First-principles data

[r²SCAN] rhombohedral Mn₆NO (R-3, rhombohedral) (remark: not the ground state; doubtful): electronic DOS in a window of about ±0.2 eV centered on the Fermi energy = 1.421 states/eV per atom
[r2SCAN+rVV10] monoclinic Th₄Sb₂AsP (P2/m, monoclinic): real part of the dielectric constant at a wavelength of 633 nm = 4.7, imaginary permittivity ε″ at 633 nm = 6.1
[r2SCAN+rVV10] hexagonal ScB₂ (0001) grown on cubic CoAl₂O₄ (111): shortest interatomic distance across the interface = 1.39 Å, interface dipole = -0.21 eV
[r²SCAN] orthorhombic NiLuC₂ (Amm2, orthorhombic): modulus of rigidity = 109 GPa, elastic modulus (E) = 273 GPa
[r2SCAN+rVV10] Ca6N2Te3 (R-3c), at 300 K: ω at 50% κph accumulation (100 nm grains) = 57 cm^-1, ω at 90% κph accumulation (100 nm grains) = 192 cm^-1
[r2SCAN with HSE06 band edges] trigonal GaScCu₂O₄ (P-3m1, trigonal), antisite Sc on the Cu sublattice (Sc_Cu) (remark: further charges may be stable): number of unpaired electrons per defect of charge +2 = 0.00, number of unpaired electrons per defect of charge +1 = 1
[LDA] rhombohedral Zr₄SiN₅ (R-3m, rhombohedral), pressure: 2 GPa: calculated energy band gap = 0.00 eV
[r2SCAN shifted to the HSE06 gap] BiCdO3 (R3): refractive index in the long-wavelength limit = 2.37, ion-clamped dielectric constant = 5.63, n(589 nm) = 2.76, optical anisotropy Δn in the long-wavelength limit = 0.153, Δn at 589 nm = 0.347, direct-transition absorption onset at α = 1 × 10⁴ cm⁻¹ = 2.37 eV
[r2SCAN+rVV10] tetragonal ZrBa₂Se₂S₂ (I4/mmm, tetragonal): avg. Bader vol. (Ba) = 27.7 Å3, avg. Bader vol. (Zr) = 12.2 Å3, avg. Bader vol. (Se) = 40.8 Å3, avg. Bader vol. (S) = 26.6 Å3
[r²SCAN] Sc8Ge3Se4S (R-3m): bulk modulus = 84 GPa
[r2SCAN+U] monoclinic MoGdSr₂O₆ (P2₁/c, monoclinic): avg. on-site spring constant k of Sr = 104 N/m, avg. on-site spring constant k of Gd = 245 N/m, avg. on-site spring constant k of Mo = 461 N/m, avg. on-site spring constant k of O = 160 N/m
[r²SCAN] Ti5Ir4Ga (P4/mmm): calculated energy band gap = 0.00 eV